Computed values

Q: What does r²SCAN give for LuBiCl6 (Amm2)?
A: The density is 4.90 g/cm³, the energy above competing phases is 41 meV/atom and the cohesive energy is 3.62 eV/atom.

Task: estimate the r²SCAN result for V6C5 (P3_112).
Answer: density 5.69 g/cm³, energy above competing phases -25 meV/atom, cohesive energy 6.67 eV/atom and states at Fermi level 0.51 per eV per atom

Task: estimate the r2SCAN+rVV10 result for Gd6NiTe2 (P-62m).
Answer: density 8.60 g/cm³

Task: estimate the r²SCAN result for Zr3Tc2Ga (P4/mmm).
Answer: density 8.28 g/cm³, energy above competing phases -17 meV/atom and states at Fermi level 0.46 per eV per atom

Q: What does r2SCAN+D3(BJ) give for In2Bi2S5 (P-3m1)?
A: The density is 6.138 g/cm³, the mean distance to the nearest neighbour is 2.755 Å, the lattice constant a is 4.013 Å, the lattice constant c is 15.67 Å and the mean distance from the S site to its first shell of neighbours is 2.828 Å.

Measurements on BaTiO3 (P4mm) find a density of 6.02 g/cm³ (tetragonal, calculated from crystal structure).
Task: estimate the r²SCAN result for tetragonal perovskite BTO.
Answer: density 5.97 g/cm³

Q: What does r²SCAN give for CaRu2 (Fd-3m)?
A: The density is 7.49 g/cm³, the cohesive energy is 4.79 eV/atom and the states at Fermi level is 0.864 per eV per atom.

Q: What does r²SCAN give for TaNiPt2 (Pmmn)?
A: The density is 18.09 g/cm³, the energy above competing phases is -46 meV/atom, the cohesive energy is 6.66 eV/atom and the states at Fermi level is 0.48 per eV per atom.

Task: estimate the r2SCAN+rVV10 result for amorphous calcium aluminum silicon oxide (Al/(Ca+Al+Si) = 0.38, Si/(Ca+Al+Si) = 0.22) (remark: a learned potential made the glass).
Answer: density 2.87 g/cm³

Q: What does r²SCAN give for Co2Be3 (Cmcm)?
A: The density is 5.52 g/cm³, the energy above competing phases is 56 meV/atom, the cohesive energy is 4.33 eV/atom and the states at Fermi level is 0.47 per eV per atom.

Q: What does r²SCAN give for SrHf2CoP4 (Cmcm)?
A: The density is 6.62 g/cm³, the energy above competing phases is 103 meV/atom, the cohesive energy is 5.19 eV/atom and the states at Fermi level is 0.29 per eV per atom.

Q: What does r²SCAN give for W2VSi2C5 (P3m1)?
A: The density is 7.690 g/cm³, the mean distance to the nearest neighbour is 1.929 Å, the lattice constant a is 3.102 Å, the lattice constant c is 13.86 Å and the mean distance from the V site to its 4 nearest neighbours is 1.941 Å.

As measured, RuAsS (P21/c) has a density of 7.08 g/cm³ (arsenopyrite type, 298 K, X-ray density).
Task: estimate the r2SCAN+rVV10 result for arsenopyrite-type RuAsS.
Answer: density 7.15 g/cm³, energy above competing phases -17 meV/atom and cohesive energy 4.89 eV/atom

Task: estimate the r²SCAN result for GaHf3N5 (Pm).
Answer: density 9.76 g/cm³, energy above competing phases 31 meV/atom, cohesive energy 6.67 eV/atom and states at Fermi level 0.04 per eV per atom

Task: estimate the r²SCAN result for Zr6PtPb (F4132).
Answer: density 9.17 g/cm³, cohesive energy 5.79 eV/atom and states at Fermi level 0.836 per eV per atom

Q: What does r²SCAN give for Pd9InPb2 (P-3m1)?
A: The density is 12.36 g/cm³, the mean distance to the nearest neighbour is 2.845 Å, the lattice constant a is 5.729 Å, the lattice constant c is 7.028 Å and the mean distance from the In site to its 12 nearest neighbours is 2.851 Å.

Task: estimate the r2SCAN+rVV10 result for a-Si-Ti-O (cation ratio Si:Ti = 75:25) (remark: a learned potential made the glass).
Answer: density 2.44 g/cm³

Q: What does r²SCAN give for Sr4TiMo3O12 (P4/mmm)?
A: The density is 5.85 g/cm³, the energy above competing phases is 0 meV/atom, the cohesive energy is 5.99 eV/atom and the states at Fermi level is 0.14 per eV per atom.

Q: What does r²SCAN give for Zr-Co-Ni amorphous alloy (36 at.% Co and 14 at.% Ni, balance Zr) (remark: a learned potential made the glass)?
A: The density is 7.583 g/cm³, the mean coordination is 12.16, the mean bond length is 2.870 Å and the formation energy is -0.158 eV/atom.

Q: What does r²SCAN give for Li6O2(O2) (C2/m)?
A: The density is 1.99 g/cm³, the energy above competing phases is 65 meV/atom and the cohesive energy is 3.82 eV/atom.

Task: estimate the r²SCAN result for perovskite-type CeRh3B.
Answer: density 10.2 g/cm³

Q: What does r²SCAN give for CuZr2N3 (R-3m)?
A: The density is 6.03 g/cm³, the energy above competing phases is 36 meV/atom and the cohesive energy is 6.31 eV/atom.

Q: What does r2SCAN+U give for Ba4Sr4PbFe4Hf2O16Br6 (P-4m2)?
A: The density is 5.83 g/cm³ and the energy above competing phases is 44 meV/atom.

Experimentally, CaSiO3 (C2/c) has a density of 2.899 g/cm³ (pseudowollastonite, 298 K, X-ray).
Q: What does r²SCAN give for two-layer pseudowollastonite (CaSiO3) (C2/c)?
A: The density is 2.92 g/cm³, the energy above competing phases is 17 meV/atom and the cohesive energy is 6.31 eV/atom.

Task: estimate the r²SCAN result for TaGa (Cmmm).
Answer: density 12.76 g/cm³, mean distance to the nearest neighbour 2.761 Å, lattice constant a 3.633 Å, lattice constant b 4.320 Å, lattice constant c 4.158 Å and mean distance from the Ga site to its 12 nearest neighbours 2.860 Å

Task: estimate the r²SCAN result for BaCuGaP2 (Pnma).
Answer: density 5.41 g/cm³, energy above competing phases 11 meV/atom, cohesive energy 3.85 eV/atom and states at Fermi level 0.11 per eV per atom

Q: What does r2SCAN+rVV10 give for Sc3AlTe6 (P-3m1) (no spin)?
A: The density is 5.00 g/cm³, the cohesive energy is 4.33 eV/atom and the states at Fermi level is 0.017 per eV per atom.

Q: What does r2SCAN+rVV10 give for LiAgV2O4F4 (P2/c)?
A: The density is 4.42 g/cm³, the energy above competing phases is -32 meV/atom and the cohesive energy is 5.06 eV/atom.

Task: estimate the r2SCAN+rVV10 result for a-Ge-S-Se (32 at.% S and 28 at.% Se, balance Ge) (remark: a learned potential made the glass).
Answer: density 3.85 g/cm³

Task: estimate the r2SCAN+U result for CaCu5O6 (P4_2/mmc).
Answer: density 5.75 g/cm³ and energy above competing phases 111 meV/atom

Task: estimate the r2SCAN+rVV10 result for ZnN2H4Te (P2_1) (remark: elastically unstable).
Answer: density 3.66 g/cm³

Task: estimate the r²SCAN result for Hf4PtGa (P4/mcc).
Answer: density 13.7 g/cm³